Formula & Symmetry & System & Functional & Remark & Result \\
\hline
Ag₂HgGeSe₂S₂ & C2, no. 5 & (201̄) face & r²SCAN+rVV10 & perhaps lowered by a distortion & surface energy γ 0.45 J m⁻² \\
MnZr₄S₈ & F4̄3m, no. 216 & - & HSE06 & - & calculated bandgap 0.00 eV \\
Ba₂ZrRhO₆ & Fm3̄m, no. 225 & Sc substituting for Zr, site fraction 1/4 & PBEsol & - & energy of substitution 1.33 eV \\
Sr₄NiO₆ & R3̄c, no. 167 & 600 K & r²SCAN+U & - & median mean free path Λ of thermal energy carriers 12 nm; median vg of heat-carrying phonons 2.9 km s⁻¹; median τph (heat carriers) 3.6 ps \\